Q: What does r2SCAN+U give for BaNiF4 (space group Cmc21, no. 36)?
A: The specific heat capacity at constant volume c_V (T = 298 K) is 0.486 kJ/(kg K).

Task: estimate the r²SCAN result for AgAlSe2 (space group P3m1, no. 156).
Answer: specific heat capacity at constant volume c_V (T = 298 K) 0.321 kJ/(kg K)

Q: What does r²SCAN give for NZP-type KZr2(AsO4)3?
A: The specific heat capacity at constant volume c_V (T = 298 K) is 0.520 kJ/(kg K).

Task: estimate the r²SCAN result for LaCuHf2N4 (space group Cmcm, no. 63).
Answer: specific heat capacity at constant volume c_V (T = 298 K) 0.261 kJ/(kg K)

Q: What does r2SCAN+rVV10 give for Pb2PdCl6 (space group P21/c, no. 14)?
A: The specific heat capacity at constant volume c_V (T = 298 K) is 0.291 kJ/(kg K).

Task: estimate the r2SCAN+rVV10 result for Ho(OH)2Cl (space group P21/m).
Answer: specific heat capacity at constant volume c_V (T = 298 K) 0.422 kJ/(kg K)

Task: estimate the r²SCAN result for CaMg2Al2N4 (space group Cm).
Answer: specific heat capacity at constant volume c_V (T = 298 K) 0.789 kJ/(kg K)

Task: estimate the r²SCAN result for LiH3As2O7 (space group C2/m, no. 12).
Answer: specific heat capacity at constant volume c_V (T = 298 K) 0.702 kJ/(kg K)